FeSi2 (#225)
functional: AM05
unit cell volume (Z = 4): 151.5 Å³

C2Ge3Si3 (#8)
functional: r2SCAN+SOC
unit cell volume: 247.8 Å³
number of formula units Z: 2

B6GdZr2 (#194)
functional: DFT (r2SCAN)
conventional cell volume: 197.5 Å³
number of formula units Z: 2

AlBe2CuS4 (#7)
functional: DFT (r2SCAN)
cell volume (16 atoms): 261.0 Å³
volume per atom: 16.31 Å³

InAlN2 (P3m1)
functional: DFT-PBEsol
unit cell volume: 51.61 Å³
number of atoms in the cell: 4

CsCuI3 (#194)
functional: SevenNet-l3i5 (machine-learned potential)
unit cell volume (10 atoms): 398.2 Å³
volume per atom: 39.82 Å³

In4P3Bi (P-43m)
functional: GFN1-xTB (tight binding)
volume of the unit cell (Z = 1): 239.8 Å³

Al4Co2Mn (#166)
functional: DFT (r2SCAN)
cell volume V (hexagonal axes): 277.2 Å³
number of atoms in the cell: 21

N8Pb3Si3 (#174)
functional: PET-OMAD-S (machine-learned potential)
unit cell volume: 190.8 Å³
number of formula units Z: 1

AgCaPdZn (#160)
functional: r2SCAN+SOC
cell volume V (hexagonal axes): 248.8 Å³
number of formula units Z: 3

åkermanite (Ca2MgO7Si2)
functional: TM
unit-cell volume (Z = 2): 304.6 Å³

Ir3Ni2 (R-3m)
functional: PET-OMat-S (machine-learned potential)
unit cell volume (hexagonal axes): 198.5 Å³
number of atoms in the cell: 15
volume per atom: 13.24 Å³

MgS3Sr2 (#164)
functional: PET-OMAD-S (machine-learned potential)
conventional cell volume: 139.5 Å³
number of formula units Z: 1
volume per atom: 23.25 Å³

MoN2Ta (#31)
functional: DFT (r2SCAN)
volume of the conventional unit cell: 99.36 Å³
number of atoms in the cell: 8

MgScZn3 (#63)
functional: MACE-MPA-0 (machine-learned potential)
unit cell volume: 354.7 Å³
number of formula units Z: 4

BeCu2SnTe4 (#121)
functional: DFT (r2SCAN)
volume of the unit cell: 432.5 Å³
number of atoms in the cell: 16

Hf2O8SnZr (#115)
functional: SevenNet-l3i5 (machine-learned potential)
volume of the conventional unit cell (Z = 1): 139.6 Å³

V2CO (P63/mmc)
functional: r2SCAN+D3(BJ)
unit cell volume: 72.10 Å³
number of atoms in the cell: 8

Ca2GaSn (#123)
functional: OFR2
conventional cell volume (4 atoms): 102.6 Å³
volume per atom: 25.66 Å³

GaHfNiPd (#216)
functional: MACE-MPA-0 (machine-learned potential)
volume of the conventional unit cell (Z = 4): 246.2 Å³
volume per atom: 15.39 Å³

ordered RbMg0.5Cd0.5F3 (#225)
functional: r2SCAN+D3(BJ)-ATM
unit cell volume (40 atoms): 597.4 Å³

Cs7AuC58 (P2/m)
functional: DFT (r2SCAN)
unit cell volume (Z = 1): 950.4 Å³

SnGe (F-43m)
functional: PET-OMat-S (machine-learned potential)
cell volume: 240.0 Å³
number of formula units Z: 4
volume per atom: 30.00 Å³

CaLi4Zn2 (#166)
functional: DFT (r2SCAN)
volume of the conventional unit cell (hexagonal axes): 409.9 Å³
number of atoms in the cell: 21